L12 Pt3Ag (space group Pm-3m)
functional: PBEsol+SOC
remark: doubtful
electronic density of states near the Fermi level (within about 0.2 eV): 0.998 states/eV per atom

Sn3CuO4 (space group Amm2), atomically thin sheet, number of layers: 2
functional: HSE12s
electronic density of states near the Fermi level (within about 0.2 eV): 0.119 states/eV per atom

ZrRuAuZn (space group I-4m2)
functional: r²SCAN
electronic density of states near the Fermi level (within about 0.2 eV): 0.366 states/eV per atom
average electron speed at the Fermi level: 6.077 10⁵ m/s
Drude plasma energy ħω_p averaged over directions: 4.818 eV
ħω_p,ab: 2.891 eV
Drude plasma energy ħω_p along the c axis: 7.274 eV
directionally averaged resistivity–mean free path product: 13.82 10⁻¹⁶ Ω m²

La2VNiO6 (space group R-3)
functional: GGA-PBEsol
remark: not the ground state
electronic density of states near the Fermi level (within about 0.2 eV): 0.563 states/eV per atom
spin polarisation near the Fermi level: 46.85 %
arithmetic mean of the Voigt and Reuss shear moduli: 55.59 GPa
VRH-averaged elastic modulus E: 151.2 GPa
stiffness matrix element C11: 268.7 GPa
stiffness matrix element C12: 153.8 GPa

KPtF3 (space group Pm-3m)
functional: AM05
electronic density of states near the Fermi level (within about 0.2 eV): 0.257 states/eV per atom

Ga2Al3N3P2 (space group R3m)
functional: HSE06
electronic density of states near the Fermi level (within about 0.2 eV): 0.024 states/eV per atom

CuIn2 (space group R-3m)
functional: GGA-PBEsol
electronic density of states near the Fermi level (within about 0.2 eV): 0.407 states/eV per atom
average electron speed at the Fermi level: 11.59 10⁵ m/s

Co4V2Si3Ge (space group Amm2)
functional: r²SCAN
electronic density of states near the Fermi level (within about 0.2 eV): 0.744 states/eV per atom
spin polarisation near the Fermi level: 20.78 %
max. atomic spin moment ms: 2.106 Bohr magnetons

Ge3Si3C4 (space group R3m), at a pressure of 4 GPa
functional: rev-vdW-DF2
electronic density of states near the Fermi level (within about 0.2 eV): 0.217 states/eV per atom

Fe3Sn (space group P63/mmc), +0.5% biaxial strain in the (10-10) plane
functional: TM
electronic density of states near the Fermi level (within about 0.2 eV): 0.596 states/eV per atom
spin polarisation near the Fermi level: -1.59 %
max. atomic spin moment ms: 2.312 Bohr magnetons
lab value: unstrained Fe3Sn (D0_19, P63/mmc): ordered moment 2.27 μB (for Fe, 77 K)

Al2SnN (space group P6_3/mmc), cell parameters taken from Sc2SnN
functional: r²SCAN
electronic density of states near the Fermi level (within about 0.2 eV): 0.461 states/eV per atom

TaTi3Ge2 (space group I4mm)
functional: GGA-PBEsol
electronic density of states near the Fermi level (within about 0.2 eV): 0.738 states/eV per atom
arithmetic mean of the Voigt and Reuss shear moduli: 64.66 GPa
VRH-averaged elastic modulus E: 170.6 GPa
stiffness matrix element C11: 203.2 GPa
stiffness matrix element C12: 151.2 GPa
stiffness matrix element C13: 98.63 GPa

Pd6NiGa (space group P4/mmm)
functional: optPBE-vdW
electronic density of states near the Fermi level (within about 0.2 eV): 1.613 states/eV per atom

AgIn2 (space group P4/mmm)
functional: LAK
electronic density of states near the Fermi level (within about 0.2 eV): 0.380 states/eV per atom

VMoCl6 (space group R-3)
functional: GGA-PBEsol
electronic density of states near the Fermi level (within about 0.2 eV): 0.615 states/eV per atom
spin polarisation near the Fermi level: 99.90 %
max. atomic spin moment ms: 2.066 Bohr magnetons

Ca2Zn2GeSn (space group P-6m2)
functional: PBEsol+SOC
electronic density of states near the Fermi level (within about 0.2 eV): 0.191 states/eV per atom

HfTiZnIn (space group P4mm), +2.4% (001) biaxial strain, out-of-plane dimension fixed
functional: HSE06
electronic density of states near the Fermi level (within about 0.2 eV): 0.802 states/eV per atom
average electron speed at the Fermi level: 2.971 10⁵ m/s
E(ε) − E(0): 15.44 meV/atom
mean in-plane stress σ∥ (positive = tensile): 5.187 GPa

Sc2AgGa3 (space group P3m1)
functional: vdW-DF2
electronic density of states near the Fermi level (within about 0.2 eV): 0.292 states/eV per atom

Y2ZnSi (space group Amm2)
functional: HSE12
electronic density of states near the Fermi level (within about 0.2 eV): 0.594 states/eV per atom
average electron speed at the Fermi level: 3.053 10⁵ m/s

HfIrPd (space group Cmcm)
functional: OFR2
electronic density of states near the Fermi level (within about 0.2 eV): 0.548 states/eV per atom

(001) VCoAs surface (space group Pnma), 10.3 Å thick film
functional: LDA
electronic density of states near the Fermi level (within about 0.2 eV): 0.985 states/eV per atom
spin polarisation near the Fermi level: -14.23 %
max. atomic spin moment ms: 1.081 Bohr magnetons

VPt3 (space group P63/mmc), (0001) surface, 4.5 Å film
functional: GGA-PBEsol
electronic density of states near the Fermi level (within about 0.2 eV): 0.997 states/eV per atom
spin polarisation near the Fermi level: 7.66 %
max. atomic spin moment ms: 0.096 Bohr magnetons

Ni2B (space group I4/mcm), +2% (001) biaxial strain, out-of-plane dimension fixed
functional: HSE06
electronic density of states near the Fermi level (within about 0.2 eV): 0.399 states/eV per atom
E(ε) − E(0): 13.45 meV/atom
mean in-plane stress σ∥ (positive = tensile): 11.87 GPa

ScNiC2 (space group P4/nmm), (100) surface, 8.3 Å film
functional: HSE06
electronic density of states near the Fermi level (within about 0.2 eV): 0.277 states/eV per atom